Task: estimate the LDA (VWN) result for ScSI [R-3m].
Answer: hole mass (harmonic mean over directions) 0.718 m_e

Q: What does r2SCAN+rVV10 give for CoGe(001) on an Er(10-10) substrate?
A: The work of separation is 4.10 J/m², the shortest distance across is 2.58 Å and the contact potential is 0.140 eV.

Q: What does r2SCAN+DMFT at 600 K with a fixed double counting give for Li2NiMo3N6 [P6_3/mcm] (double counting: fixed, bands: r2scan, kelvin: 600)?
A: The magnetic ions' share of the states at the poorer edge of the gap by DMFT, taken as 0 if there is no gap or a wide band sets it is 0.00 %.

Q: What does r2SCAN give for KLiBe2As2 [P-3m1]?
A: The nearest neighbours (Be–As) is 2.21 Å, the nearest neighbours (Li–Be) is 2.83 Å and the nearest neighbours (K–As) is 3.41 Å.

Task: estimate the r2SCAN + SOC result for CoNi8Cu2 [C2/m].
Answer: orbital moments (spins along b, Co) 0.075 μB

Q: What does PBEsol give for CuAl2PSe2 [I-4m2]?
A: The elastic Debye temperature is 345.4 K.

Task: estimate the r2SCAN result for BaPt3Ga5 [Cmcm].
Answer: states at the Fermi level 0.37 per eV per atom

Q: What does r2SCAN + SOC give for electrons in SrIn2Se2S2 [Cccm]?
A: The Seebeck coefficient at 900 K (doping 1e+18 per cm³) is -646 μV/K, the Seebeck coefficient at 900 K (doping 1e+19 per cm³) is -448 μV/K, the Seebeck coefficient at 900 K (doping 1e+20 per cm³) is -260 μV/K and the Seebeck coefficient at 900 K (doping 1e+21 per cm³) is -100 μV/K.

Task: estimate the HSE06 result for NbIrAgAl [F-43m].
Answer: lowest optical phonon at the zone centre (negative if imaginary) 98.60 cm⁻¹

Task: estimate the r2SCAN result for NaGd2TaO6 [P2_1/c].
Answer: net moment 0.0 μB/atom

Q: What does r2SCAN give for the CaAs2O6 (10-14) surface [P6_3/mcm]?
A: The surface energy is 0.9 J/m2.

Task: estimate the PBE0 result for the Al_{Ge}–V_{O} complex in alpha-quartz GeO2 [P3_121].
Answer: binding energy (positive if they attract) (Al_Ge(-1) + v_O(+2) → Al_Ge–v_O(+1)) 1.65 eV and binding energy (positive if they attract) (Al_Ge(-1) + v_O(0) → Al_Ge–v_O(-1)) -0.37 eV